Zr2Cu2SiGeAs2 (#115); SOGGA; volume of the unit cell: 126.3 Å³; number of formula units Z: 1
α-YSF; AM05; volume of the unit cell (6 atoms): 94.95 Å³; volume per atom: 15.82 Å³
W3TaSe8 (#187); rev-vdW-DF2; volume of the unit cell (12 atoms): 251.5 Å³
Al3N2P (#156); PBEsol; volume of the unit cell: 158.7 Å³; number of atoms in the cell: 12
Y2H4S (#166); r²SCAN; volume of the unit cell (hexagonal axes): 249.9 Å³; number of formula units Z: 3
Ge7Si (Cm); rSCAN; volume of the unit cell (16 atoms): 361.2 Å³
TiSiC2 (#156); r²SCAN; volume of the unit cell: 124.9 Å³; number of formula units Z: 3
FeNi2 (#65); MACE-MPA-0 (machine-learned potential); volume of the unit cell: 135.4 Å³; number of formula units Z: 4
HfGe2 (I4/mmm); vdW-DF3-opt2; volume of the unit cell: 106.0 Å³; number of atoms in the cell: 6; volume per atom: 17.67 Å³
Zr2CoOs (#225); r²SCAN; volume of the unit cell: 274.7 Å³; number of formula units Z: 4
SrCaZr2O6 (P4/mmm); r²SCAN; volume of the unit cell: 141.1 Å³; number of atoms in the cell: 10
CsNO3 (#144); r2SCAN+D3; volume of the unit cell (45 atoms): 774.0 Å³